DFT results

Formula	Symmetry	Method	Remark	Result
CsCl-type HoHg(110)/tetragonal HgCdTe2(112) [zincblende (110)] interface	-	r2SCAN+rVV10	this method failed a lab check: work of separation	work of separation 1.53 J/m²
La2MgAl	Fm-3m	r2SCAN meta-GGA	-	density of states at the Fermi level 0.74 per eV per atom